Within r²SCAN, Ba7Bi2GaO2 (I4/mmm) is found to have a unit-cell volume (24 atoms) of 844.3 Å³.
Within LDA, Ge8S4SeTe3 (Cm) is found to have a unit-cell volume of 715.3 Å³ and a number of formula units Z of 2.
HfSnSe4 (Cmmm) was studied in rSCAN, where its unit-cell volume equals 319.2 Å³ and its number of atoms in the cell equals 12.
Within rVV10, MoSSe3V (P3m1) is found to have a unit-cell volume (6 atoms) of 123.0 Å³.